Simulation summary

Q: What does r2SCAN+rVV10 give for a Ru (0001) coating on Ni<sub>2</sub>Si (210) (Co2Si structure)?
A: The work of separation is 4.44 J/m², the work of adhesion (at most twice the metal's surface energy) is 4.44 J/m², the contact angle is 68 degrees and the spacing is 1.85 Å.

As measured, MgSO4 (orthorhombic) has a formation enthalpy of -1284.9 kJ/mol (298 K).
Q: What does DFT-r2SCAN give for MgSO4 [I-4]?
A: The formation energy is -2.1 eV/atom.

Task: estimate the r2SCAN+rVV10 result for HgLi<sub>2</sub>GeSe<sub>4</sub> [I-42m].
Answer: rms displacement at 298 K (Se, c) 0.131 Å and rms displacement at 298 K (Se, perpendicular to c) 0.127 Å

In the lab, Ar (solid, Fm-3m) shows a density of 1.622 g/cm³ (solid at melting point).
Q: What does HSE06+D3 give for Ar (argon) [Pm-3n]?
A: The lattice constant a is 7.202 Å, the density is 1.420 g/cm³ and the mean distance to the nearest neighbour is 3.708 Å.